Calculated properties

formula, symmetry, theory, result
NiGeO3, R-3, r2SCAN+U, modulus of rigidity 106 GPa; elastic modulus 273 GPa; ν 0.29; crystal density 6.18 g cm⁻³; bulk modulus (K) 214 GPa; universal elastic anisotropy (A_U) 0.23
ScAuSi, P63mc, r²SCAN, modulus of rigidity 63.9 GPa; elastic modulus 163 GPa; ν 0.28; crystal density 8.40 g cm⁻³; bulk modulus (K) 120 GPa; universal elastic anisotropy (A_U) 0.19
Ba4La2Fe3GaO12F2, P4mm, r2SCAN+U, modulus of rigidity 59 GPa; elastic modulus 152 GPa
Ba2PdSi, P21/m, r²SCAN, modulus of rigidity 9 GPa; elastic modulus 24 GPa